DFT results

1. TlNaSe₂ [I4/mcm]: r²SCAN with spin-orbit coupling r2SCAN+SOC band gap 1.08 eV